DFT results

| formula | space group | theory | result |
|---|---|---|---|
| LaNi2P2 | I4/mmm | r²SCAN | volume of the conventional unit cell (Z = 2) 154.5 Å³ |
| rhombohedral Sb | R-3m | AM05 | volume of the conventional unit cell (hexagonal axes) 180.0 Å³; number of atoms in the cell 6 |
| LiZrPtGa | F-43m | optB88-vdW | volume of the conventional unit cell (16 atoms) 254.7 Å³ |
| α-MnTe | - | PBE | volume of the conventional unit cell 93.82 Å³; number of atoms in the cell 4; volume per atom 23.45 Å³ |